r²SCAN+rVV10 gives SrMg2N2 in P-3m1 a volume of the unit cell (Z = 1) of 71.15 Å³. DFT-r2SCAN gives YFeSi2 (yttrium iron silicide) in No. 63 a unit-cell volume (16 atoms) of 268.2 Å³.